Calculations on the silver indium fluoride Ag2InF5 (space group Pnma, no. 62) with r²SCAN yield an energy above the ground-state hull of 0.0 meV per atom, a crystal binding energy relative to isolated atoms of 3.58 eV per atom and a mass density of 6.62 g/cm^3.

With r2SCAN+rVV10, we obtain for C8H16CuF6N4O4V (space group P2/c, no. 13) an energy above the ground-state hull of 207 meV per atom, a crystal binding energy relative to isolated atoms of 4.45 eV per atom and a mass density of 1.97 g/cm^3.